Crystal, Space group, System, Method, Force-theorem Weiss temperature [K], Width of the magnon spectrum from force-theorem calculations [meV], Force-theorem magnon velocity [km/s]
Mn2FePt4Ga, I4/mmm, transition: Néel, PBE force theorem, -452, 154, 46.3